First-principles data

Calculations on Sr2MgBi2 intermetallic (Cmc2_1, no. 36) with r²SCAN and r²SCAN+rVV10 (remark: signs depend on the cell's orientation) yield a bare electronic contribution to r23 of 0.88 pm/V, a bare electronic contribution to r42 of 0.87 pm/V, a bare electronic contribution to r33 of 1.04 pm/V, a bare electronic contribution to r13 of -0.27 pm/V and a bare electronic contribution to r51 of -0.28 pm/V. With DFT (r2SCAN), we obtain for the lutetium titanium oxide Lu2TiO5 (Pnma, no. 62) a position of the strongest infrared absorption band of 346 cm^-1, an intensity of the strongest IR band of 1344 km/mol, a total IR intensity of 7740 km/mol and a highest polar longitudinal optical phonon frequency of 889 cm^-1. Calculations on HgZn4SeTe4 (Cm) (+1.5% biaxial strain in the (001) plane, other dimensions held) with PET-OMAD-S (machine-learned potential) yield a min. optical phonon freq. at Γ (imag. as negative) of 26.34 cm^-1. With DFT (PBEsol), we obtain for a Ge substitutional on Si (GeSi) in platinum silicide Pt3Si (Pnma, no. 62) (1 in 8) a substitutional energy of 0.94 eV. Calculations on La2PdPt3Ga2 (P3m1) with DFT (r2SCAN) yield a reflectivity (450 nm) of 44 %, a reflectivity (550 nm) of 41 %, a reflectivity (633 nm) of 50 % and a reflectivity (650 nm) of 53 %. Calculations on the radium nitride RaN2 (C2/c, no. 15) with DFT (PBEsol) yield an average volume per atom of 19.4 A^3/atom. With r²SCAN+rVV10 with HSE06 band edges, we obtain for an I substitutional on Se (ISe) in monoclinic InSe (in the growth that favours it most) a formation energy in the +1 charge state with the Fermi level at the valence band maximum of -0.25 eV and a formation energy in the 0 charge state with the Fermi level at the valence band maximum of 1.31 eV. Calculations on BaIrInSn intermetallic (R3m, no. 160) with DFT (r2SCAN) yield a width of the hyperbolic frequency range of 0.00 eV and an average interband ε₂ between 800 and 2500 nm of 21. Calculations on NaAlTe2 (C2/c) with hybrid DFT (HSE06) yield a theoretical smallest direct gap of 2.45 eV. Calculations on Rb4U3NpO12 (I4/mmm) with r²SCAN+U yield an energy above the ground-state hull of 12 meV atom⁻¹ and a density ρ of 7.57 g/cm3. With DFT (PBEsol), we obtain for the gold indium antimonide Au3In5Sb (Imm2, no. 44) an average volume per atom of 23.7 A^3/atom. Calculations on the silver gold tin sulfide Ag2AuSnS4 (I-42m, no. 121) with DFT (r2SCAN) yield a theoretical band gap including spin-orbit coupling of 0.00 eV. Calculations on the cadmium antimonide CdSb2 (I4_122, no. 98) with r²SCAN+rVV10 yield an electron density-of-states effective mass of 0.15 m0, a conduction band effective density of states Nc at 300 K of 1.5e+18 cm^-3, an energy separation to the next conduction band of 2.50 eV, a mh* of 0.31 m0, a density-of-states mass md* for holes of 0.32 m0 and an effective valence band density of states (300 K) of 4.6e+18 cm^-3. Calculations on LaPtCuSn2 intermetallic (P2_1/m, no. 11) with DFT (r2SCAN) yield a volume-normalised absorption cross-section of a small spherical particle in water over 400–700 nm of 18 μm²/μm³ and a volume-normalised absorption cross-section of a small spherical particle in water over 700–1350 nm of 8.0 μm²/μm³. With r²SCAN+rVV10, we obtain for the (010) Al(OH)2Br·2H2O surface (C2/c, no. 15) (terminated by 2 H, with 2 O beneath) a Δz of surface H (positive away from the slab center) of -0.23 Å. Calculations on the calcium titanium oxide CaTi2O5 (Cmcm, no. 63) with DFT (r2SCAN) yield a formation enthalpy of -3.30 eV/atom.